First-principles data

At the r²SCAN level, Cu2Au5Al (space group Pbam) shows a magnetic moment of 0.00 μB/formula unit.
At the r2SCAN+rVV10 level, tetragonal Pd3NaTeCl (space group I4/mmm) shows a magnetic moment of 0.00 μB/formula unit.
At the r2SCAN+rVV10 level, monoclinic Sb2Te2S (space group P2_1/m) shows a magnetic moment of 0.00 μB/formula unit.
According to r²SCAN, BaTiOF4 (space group Pbcm) has a magnetic moment of 0.00 μB/formula unit.
At the optB88-vdW level, RhPd3 (space group I4/mmm) shows a magnetic moment of 0.00 μB/formula unit.
At the r2SCAN+rVV10 level, cubic ZnMg3Te4 (space group P-43m) shows a magnetic moment of 0.00 μB/formula unit.
At the r²SCAN level, rhombohedral TlGa3B4O12 (space group R-3) shows a magnetic moment of 0.00 μB/formula unit.
According to r²SCAN, monoclinic SnCr2Na2O6 (space group C2/m) (remark: another spin order may be lower) has a magnetic moment of 6.00 μB/formula unit.
According to r²SCAN, tetragonal TiLi4O4 (space group P-42_1c) has a magnetic moment of 0.00 μB/formula unit.
At the GGA-PBE level, monoclinic EuNa4Si2S6 (space group C2/m) shows a magnetic moment of 7.00 μB/formula unit.
At the r²SCAN level, orthorhombic GaPtIr2MgGe (space group Pnma) shows a magnetic moment of 0.00 μB/formula unit.
At the GGA-PBEsol level, Sc2Cd6SnC (space group R-3m) shows a magnetic moment of 0.00 μB/formula unit.
At the r²SCAN level, rhombohedral SrSiF6 (space group R-3) shows a magnetic moment of 0.00 μB/formula unit.
According to r2SCAN+rVV10, LiIn2AlSb2Te2 (space group P-421m) has a magnetic moment of 0.00 μB/formula unit.
According to GGA-PBE, KEuAu2Al2 (space group Cm) (remark: another spin order may be lower) has a magnetic moment of 6.99 μB/formula unit.
At the mBEEF level, tetragonal Rh6MnTa (space group P4/mmm) (remark: other calculations of this phase find no net moment) shows a magnetic moment of 3.50 μB/formula unit.
At the GGA-PBEsol level, triclinic Th2Al3Ga9La2Ba2N18 (space group P1) shows a magnetic moment of 0.00 μB/formula unit.
At the r2SCANh level, MgNiO2 (space group P4/mmm) shows a magnetic moment of 0.00 μB/formula unit.
At the r²SCAN level, trigonal SnGe2S3 (space group P3m1) shows a magnetic moment of 0.00 μB/formula unit.
According to GGA-PBEsol, tetragonal MoCaBa2O6 (space group I4/m) has a magnetic moment of 0.00 μB/formula unit.
According to r²SCAN, tetragonal IrTa4 (space group I4/m) has a magnetic moment of 0.00 μB/formula unit.
At the LDA level, rhombohedral AgLiF6 (space group R-3) shows a magnetic moment of 0.00 μB/formula unit.
At the r²SCAN level, monoclinic CuF2 shows a magnetic moment of 0.00 μB/formula unit.
At the r²SCAN level, Fe5Co (space group Cmmm) shows a magnetic moment of 15.04 μB/formula unit.
At the PBEsol+SOC level, cubic ZnAgCr4Se8 (space group F-43m) shows a magnetic moment of 11.12 μB/formula unit.
According to r2SCAN+rVV10, monoclinic Al2NaKSe4 (space group C2) has a magnetic moment of 0.00 μB/formula unit.
According to r²SCAN, orthorhombic TiHf2N4 (space group Pnma) has a magnetic moment of 0.00 μB/formula unit.
According to r2SCAN+rVV10, tetragonal Bi3CaO4Cl3 (space group I4mm) has a magnetic moment of 0.00 μB/formula unit.
At the r2SCAN+rVV10 level, cubic Ti4YCa3O12 (space group Im-3m) shows a magnetic moment of 0.00 μB/formula unit.
According to r²SCAN, orthorhombic Al3Fe6Zr2Hf (space group Immm) (remark: doubtful: the cells may be in different spin or electronic states, so their differences needn't come from the stated change; another spin order may be lower) has a magnetic moment of 12.62 μB/formula unit.
According to r²SCAN, orthorhombic Ba2C20F3 (space group Pmmm) has a magnetic moment of 0.00 μB/formula unit.
At the GGA-PBEsol level, rock-salt ScS (space group Fm-3m) shows a magnetic moment of 0.00 μB/formula unit.